TaRuRhCu (F-43m) by DFT-r2SCAN → ε_2 at 3 eV excluding the intraband (Drude) term 21, ε_2 at 5 eV excluding the intraband (Drude) term 10
Ca2La2Ru (P4/mmm) by DFT-r2SCAN → ε_2 at 3 eV excluding the intraband (Drude) term 7.8, ε_2 at 5 eV excluding the intraband (Drude) term 4.3
HoMo3B7 (Pnma) by DFT-r2SCAN → ε_2 at 0.5 eV excluding the intraband (Drude) term 64, ε_2 at 0.75 eV excluding the intraband (Drude) term 39, ε_2 at 1 eV excluding the intraband (Drude) term 34, ε_2 at 1.25 eV excluding the intraband (Drude) term 28, ε_2 at 1.5 eV excluding the intraband (Drude) term 31, ε_2 at 2 eV excluding the intraband (Drude) term 22
Pt3CuB (C2/m) by DFT-r2SCAN → ε_2 at 3 eV excluding the intraband (Drude) term 9.8, ε_2 at 5 eV excluding the intraband (Drude) term 6.3
Y3Au2Cd3 (P-62m) by DFT-r2SCAN → ε_2 at 0.5 eV excluding the intraband (Drude) term 66, ε_2 at 0.75 eV excluding the intraband (Drude) term 34, ε_2 at 1 eV excluding the intraband (Drude) term 27, ε_2 at 1.25 eV excluding the intraband (Drude) term 25, ε_2 at 1.5 eV excluding the intraband (Drude) term 21, ε_2 at 2 eV excluding the intraband (Drude) term 12
TaPd4Pt (C2/m) by DFT-r2SCAN → ε_2 at 0.5 eV excluding the intraband (Drude) term 82, ε_2 at 0.75 eV excluding the intraband (Drude) term 61, ε_2 at 1 eV excluding the intraband (Drude) term 45, ε_2 at 1.25 eV excluding the intraband (Drude) term 33, ε_2 at 1.5 eV excluding the intraband (Drude) term 28, ε_2 at 2 eV excluding the intraband (Drude) term 27
Sc3CoAl5 (Amm2) by DFT-r2SCAN → ε_2 at 3 eV excluding the intraband (Drude) term 14, ε_2 at 5 eV excluding the intraband (Drude) term 10
Mg2Ir5AlP2 (P4/mbm) by DFT-r2SCAN → ε_2 at 0.5 eV excluding the intraband (Drude) term 56, ε_2 at 0.75 eV excluding the intraband (Drude) term 41, ε_2 at 1 eV excluding the intraband (Drude) term 23, ε_2 at 1.25 eV excluding the intraband (Drude) term 19, ε_2 at 1.5 eV excluding the intraband (Drude) term 13, ε_2 at 2 eV excluding the intraband (Drude) term 11
ThRhSn (P-62m) by DFT-r2SCAN → ε_2 at 3 eV excluding the intraband (Drude) term 18, ε_2 at 5 eV excluding the intraband (Drude) term 13
Ta3IrAl2C (Fd-3m) by DFT-r2SCAN → ε_2 at 3 eV excluding the intraband (Drude) term 15, ε_2 at 5 eV excluding the intraband (Drude) term 7.9
TaNi2Cu (I4/mmm) by DFT-r2SCAN → ε_2 at 0.5 eV excluding the intraband (Drude) term 50, ε_2 at 0.75 eV excluding the intraband (Drude) term 37, ε_2 at 1 eV excluding the intraband (Drude) term 27, ε_2 at 1.25 eV excluding the intraband (Drude) term 24, ε_2 at 1.5 eV excluding the intraband (Drude) term 22, ε_2 at 2 eV excluding the intraband (Drude) term 32
LaNi2B (P6222) by DFT-r2SCAN → ε_2 at 0.5 eV excluding the intraband (Drude) term 47, ε_2 at 0.75 eV excluding the intraband (Drude) term 51, ε_2 at 1 eV excluding the intraband (Drude) term 38, ε_2 at 1.25 eV excluding the intraband (Drude) term 28, ε_2 at 1.5 eV excluding the intraband (Drude) term 29, ε_2 at 2 eV excluding the intraband (Drude) term 26
SrAu6Ga2 (C2/m) by DFT-r2SCAN → ε_2 at 0.5 eV excluding the intraband (Drude) term 92, ε_2 at 0.75 eV excluding the intraband (Drude) term 58, ε_2 at 1 eV excluding the intraband (Drude) term 38, ε_2 at 1.25 eV excluding the intraband (Drude) term 27, ε_2 at 1.5 eV excluding the intraband (Drude) term 21, ε_2 at 2 eV excluding the intraband (Drude) term 15
Y6AuZn2 (Immm) by DFT-r2SCAN → ε_2 at 0.5 eV excluding the intraband (Drude) term 68, ε_2 at 0.75 eV excluding the intraband (Drude) term 44, ε_2 at 1 eV excluding the intraband (Drude) term 32, ε_2 at 1.25 eV excluding the intraband (Drude) term 31, ε_2 at 1.5 eV excluding the intraband (Drude) term 26, ε_2 at 2 eV excluding the intraband (Drude) term 16
SrGaTeO5 (C2/c) by DFT-r2SCAN → ε_2 at 0.5 eV excluding the intraband (Drude) term 13, ε_2 at 0.75 eV excluding the intraband (Drude) term 3.0, ε_2 at 1 eV excluding the intraband (Drude) term 1.2, ε_2 at 1.25 eV excluding the intraband (Drude) term 0.69, ε_2 at 1.5 eV excluding the intraband (Drude) term 0.49, ε_2 at 2 eV excluding the intraband (Drude) term 0.06
CaPd2Zn2 (I4/mmm) by DFT-r2SCAN → ε_2 at 0.5 eV excluding the intraband (Drude) term 66, ε_2 at 0.75 eV excluding the intraband (Drude) term 57, ε_2 at 1 eV excluding the intraband (Drude) term 41, ε_2 at 1.25 eV excluding the intraband (Drude) term 32, ε_2 at 1.5 eV excluding the intraband (Drude) term 23, ε_2 at 2 eV excluding the intraband (Drude) term 11
Y8C3NSe3 (R-3m) by DFT-r2SCAN → ε_2 at 0.5 eV excluding the intraband (Drude) term 19, ε_2 at 0.75 eV excluding the intraband (Drude) term 7.0, ε_2 at 1 eV excluding the intraband (Drude) term 3.5, ε_2 at 1.25 eV excluding the intraband (Drude) term 2.2, ε_2 at 1.5 eV excluding the intraband (Drude) term 3.9, ε_2 at 2 eV excluding the intraband (Drude) term 6.9
YPdCu (P-6m2) by DFT-r2SCAN → ε_2 at 0.5 eV excluding the intraband (Drude) term 37, ε_2 at 0.75 eV excluding the intraband (Drude) term 35, ε_2 at 1 eV excluding the intraband (Drude) term 39, ε_2 at 1.25 eV excluding the intraband (Drude) term 21, ε_2 at 1.5 eV excluding the intraband (Drude) term 17, ε_2 at 2 eV excluding the intraband (Drude) term 12
Ba2Pd6GeTe (C2/m) by DFT-r2SCAN → ε_2 at 0.5 eV excluding the intraband (Drude) term 28, ε_2 at 0.75 eV excluding the intraband (Drude) term 27, ε_2 at 1 eV excluding the intraband (Drude) term 19, ε_2 at 1.25 eV excluding the intraband (Drude) term 16, ε_2 at 1.5 eV excluding the intraband (Drude) term 16, ε_2 at 2 eV excluding the intraband (Drude) term 17
Sr3Ir4Si4 (Immm) by DFT-r2SCAN → ε_2 at 3 eV excluding the intraband (Drude) term 9.7, ε_2 at 5 eV excluding the intraband (Drude) term 5.3
BaGa2H2 (P-3m1) by DFT-r2SCAN → ε_2 at 0.5 eV excluding the intraband (Drude) term 4.3, ε_2 at 0.75 eV excluding the intraband (Drude) term 4.1, ε_2 at 1 eV excluding the intraband (Drude) term 9.4, ε_2 at 1.25 eV excluding the intraband (Drude) term 13, ε_2 at 1.5 eV excluding the intraband (Drude) term 15, ε_2 at 2 eV excluding the intraband (Drude) term 9.7
Ti5Ni3 (I4/mcm) by DFT-r2SCAN → ε_2 at 3 eV excluding the intraband (Drude) term 19, ε_2 at 5 eV excluding the intraband (Drude) term 8.4
Pd8AgAs2 (C2/m) by DFT-r2SCAN → ε_2 at 3 eV excluding the intraband (Drude) term 9.8, ε_2 at 5 eV excluding the intraband (Drude) term 5.8
ScRh3B4 (P63/m) by DFT-r2SCAN → ε_2 at 0.5 eV excluding the intraband (Drude) term 26, ε_2 at 0.75 eV excluding the intraband (Drude) term 13, ε_2 at 1 eV excluding the intraband (Drude) term 11, ε_2 at 1.25 eV excluding the intraband (Drude) term 13, ε_2 at 1.5 eV excluding the intraband (Drude) term 22, ε_2 at 2 eV excluding the intraband (Drude) term 28